Calculated properties

Compound; Space group; Case; Functional; Tensile surface stress averaged over directions [N/m]
Ba₄SrCa₈; R3̄m, No. 166; (0001) surface, Ba-terminated, with Ca and Ca beneath; DFT (r2SCAN); 0.5
MoAl₁₂; Im3̄, No. 204; (100) surface, terminated by 4 Al, with MoAl₄ beneath; DFT (r2SCAN); 0.8
TaTe4; P4/ncc; (100) surface, ending in 2 Te over Te; r2SCAN+rVV10; -0.1
CaPd₄Ag; F4̄3m, No. 216; (110) surface, terminated by half a plane of Pd, with CaPd₂Ag beneath; DFT (r2SCAN); 1.2